1. Fr₂RbGaF₆ [Fm3̄m]: r²SCAN mean atoms-in-molecules (AIM) basin volume for Fr 38.0 Å³, mean atoms-in-molecules (AIM) basin volume for Rb 23.6 Å³, mean atoms-in-molecules (AIM) basin volume for Ga 6.5 Å³, mean atoms-in-molecules (AIM) basin volume for F 15.2 Å³
2. Sr₃Ge₂O₇ [P2₁/c]: r2SCANh optical dielectric constant 2.84, lowest optical phonon frequency ω_opt(Γ) 56 cm^-1, highest Γ-point phonon frequency including LO–TO splitting 843 cm^-1
3. CuGaOS [P2₁/c]: r2SCAN+rVV10 (remark: doubtful) hole eff. mass (directional harmonic avg.) 1.796 m_0
4. PbN2S2 [P212121]: r2SCAN+rVV10 Vzz(Pb) -30.2 ×10²¹ V/m², electric field gradient asymmetry η at the lead nucleus 0.28